Computed values

r2SCAN predicts that Ca2LaCo4Ga2 (space group C2/m) has a second-order elastic constant C11 of 96.1 GPa, a second-order elastic constant C12 of 30.4 GPa, a second-order elastic constant C13 of 42.8 GPa, a second-order elastic constant C22 of 140 GPa, a second-order elastic constant C23 of 52.0 GPa and a second-order elastic constant C33 of 131 GPa.
r2SCAN gives Ag2Cr3SbS8 (space group R-3m) (at T = 300 K) a κph of 4.6 W/mK, a kL (no isotope scattering) of 4.7 W/mK, a κ_lat (grain size 100 nm) of 2.7 W/mK, a lattice thermal diffusivity (D_lat) of 2.4 mm²/s, a constant-volume heat capacity of 1.89 MJ/(m³ K) and a heat-capacity-weighted anharmonic phonon linewidth as a percentage of frequency of 1.2.
r2SCAN gives Tl2HgSiSe4 (space group I-42m) a r2SCAN gap without SOC of 1.14 eV.
LDA predicts that BaGeBi2 (space group Cmcm) has an E_form of -0.5 eV per atom.